Calculated properties

Pd5ZnP (space group P4/mmm) | LDA | ΔHf: -0.51 eV atom⁻¹
monoclinic CdCu2SiS2Te2 (space group C2), +2% uniaxial strain along [001] | PBEsol | lowest optical phonon frequency at Γ (imaginary shown as negative): 48.76 1/cm
orthorhombic InSrK2As2 (space group Pmc2_1) | r²SCAN+rVV10 | occupied As 4s band centre relative to EF: -10.50 eV | number of 4p electrons per arsenic atom in filled states: 4.4 | occupied As 4p band centre relative to EF: -2.22 eV
Ba2TeO5 (space group C2/c), electrons | HSE06+SOC | maximum power factor divided by relaxation time at 300 K: 2.9 ×10¹⁰ W/(m K² s) | maximum power factor divided by relaxation time at 600 K: 7.8 ×10¹⁰ W/(m K² s) | maximum power factor divided by relaxation time at 900 K: 13 ×10¹⁰ W/(m K² s)